Li2GeTe3 (Cmc21)
functional: HSEsol
total spin moment: 0.00 μB/formula unit

Li₂SrSiSe₄ (No. 121)
functional: r2SCAN+rVV10
net moment: 0.00 μB/formula unit

Na4TlCl5 (I4/m)
functional: r2SCAN+rVV10
total magnetic moment per formula unit: 0.00 μB

Li₃MgGa₂ (No. 194)
functional: r²SCAN
magnetic moment: 0.00 μB/formula unit

Eu2NiPdZn2Al4 (Amm2)
functional: PBEsol+U
remark: another spin order may be lower
magnetic moment: 14.26 μB/formula unit

Ti₂CoGa₈ (No. 123)
functional: r²SCAN
net magnetic moment: 0.00 μB per formula unit

YTaC₂ (No. 129)
functional: r²SCAN
total spin moment: 0.00 μB per formula unit

Sr₂CuReO₆ (No. 14)
functional: r²SCAN
magnetic moment per formula unit: 0.00 μB